Formula	Space group	Case	Functional	Remark	Result
BiSb3Te6	R3m	electrons in the conduction band	r2SCAN with spin–orbit coupling	The undoped crystal's own electrons and holes change the coefficient by 10 μV/K or more up to 10¹⁹ per cm³ at 300 K, up to 10¹⁹ at 600 K and up to 10²⁰ at 900 K, and the second set's often at heavier doping and lower temperature too. Those values, of which some even have their sign reversed, hang on the gap, and on giving electrons and holes the same relaxation time. r2SCAN usually makes a gap too narrow. HSE06 gives these bands a gap of 0.13 eV	S at carrier concentration 1e+18 cm⁻³ and T = 600 K 76 uV/K; S at carrier concentration 1e+20 cm⁻³ and T = 600 K -98 uV/K
ZrSeS	P3m1	electrons in the conduction band	HSE06 with spin–orbit coupling	-	S at carrier concentration 1e+18 cm⁻³ and T = 600 K -696 uV/K; S at carrier concentration 1e+19 cm⁻³ and T = 600 K -498 uV/K; S at carrier concentration 1e+20 cm⁻³ and T = 600 K -304 uV/K; S at carrier concentration 1e+21 cm⁻³ and T = 600 K -134 uV/K
CaGaGe	P63/mmc	electrons in the conduction band	HSE06 with spin–orbit coupling	-	S at carrier concentration 1e+18 cm⁻³ and T = 600 K -32 uV/K; S at carrier concentration 1e+19 cm⁻³ and T = 600 K -32 uV/K; S at carrier concentration 1e+20 cm⁻³ and T = 600 K -33 uV/K; S at carrier concentration 1e+21 cm⁻³ and T = 600 K -34 uV/K
Hf3O3N2	Cmc21	p-type transport	r2SCAN with spin–orbit coupling	-	S at carrier concentration 1e+18 cm⁻³ and T = 600 K 775 uV/K; S at carrier concentration 1e+19 cm⁻³ and T = 600 K 577 uV/K; S at carrier concentration 1e+20 cm⁻³ and T = 600 K 379 uV/K; S at carrier concentration 1e+21 cm⁻³ and T = 600 K 183 uV/K
Li2Pt(OH)6	P-3	p-type transport	HSE06 with spin–orbit coupling	The holes are so heavy that they may hop rather than move in bands, which the calculation assumes	S at carrier concentration 1e+18 cm⁻³ and T = 600 K 838 uV/K; S at carrier concentration 1e+19 cm⁻³ and T = 600 K 640 uV/K; S at carrier concentration 1e+20 cm⁻³ and T = 600 K 441 uV/K; S at carrier concentration 1e+21 cm⁻³ and T = 600 K 240 uV/K
MgZn2F6	P42/mnm	electrons in the conduction band	HSE06 with spin–orbit coupling	-	S at carrier concentration 1e+18 cm⁻³ and T = 600 K -493 uV/K; S at carrier concentration 1e+19 cm⁻³ and T = 600 K -297 uV/K; S at carrier concentration 1e+20 cm⁻³ and T = 600 K -123 uV/K
Sr2Mg2P3	C2/m	electrons in the conduction band	HSE06 with spin–orbit coupling	-	S at carrier concentration 1e+18 cm⁻³ and T = 600 K -584 uV/K; S at carrier concentration 1e+19 cm⁻³ and T = 600 K -387 uV/K; S at carrier concentration 1e+20 cm⁻³ and T = 600 K -197 uV/K; S at carrier concentration 1e+21 cm⁻³ and T = 600 K -32 uV/K
CrW3O12	P1	electrons	r2SCAN with spin–orbit coupling	-	S at carrier concentration 1e+18 cm⁻³ and T = 600 K -809 uV/K; S at carrier concentration 1e+19 cm⁻³ and T = 600 K -611 uV/K; S at carrier concentration 1e+20 cm⁻³ and T = 600 K -412 uV/K; S at carrier concentration 1e+21 cm⁻³ and T = 600 K -214 uV/K
C4H8BNaO4	C2/c	holes	HSE06 with spin–orbit coupling	-	S at carrier concentration 1e+18 cm⁻³ and T = 600 K 732 uV/K; S at carrier concentration 1e+19 cm⁻³ and T = 600 K 533 uV/K; S at carrier concentration 1e+20 cm⁻³ and T = 600 K 335 uV/K; S at carrier concentration 1e+21 cm⁻³ and T = 600 K 136 uV/K
InAlTeO6	P-31c	electrons	r2SCAN with spin–orbit coupling	-	S at carrier concentration 1e+18 cm⁻³ and T = 600 K -432 uV/K; S at carrier concentration 1e+19 cm⁻³ and T = 600 K -239 uV/K; S at carrier concentration 1e+20 cm⁻³ and T = 600 K -84 uV/K
perovskite BiRhO3	-	electrons in the conduction band	r2SCAN with spin–orbit coupling	The undoped crystal's own electrons and holes change the coefficient by 10 μV/K or more up to 10¹⁹ per cm³ at 600 K and up to 10²⁰ at 900 K, and the second set's often at heavier doping and lower temperature too. Those values hang on the gap, and on giving electrons and holes the same relaxation time. r2SCAN usually makes a gap too narrow. HSE06 gives these bands a gap of 1.65 eV	S at carrier concentration 1e+18 cm⁻³ and T = 600 K -208 uV/K; S at carrier concentration 1e+19 cm⁻³ and T = 600 K -500 uV/K; S at carrier concentration 1e+20 cm⁻³ and T = 600 K -335 uV/K; S at carrier concentration 1e+21 cm⁻³ and T = 600 K -158 uV/K
AgGa3As2Se2	P-4m2	electrons in the conduction band	HSE06 with spin–orbit coupling	-	S at carrier concentration 1e+18 cm⁻³ and T = 600 K -278 uV/K; S at carrier concentration 1e+19 cm⁻³ and T = 600 K -115 uV/K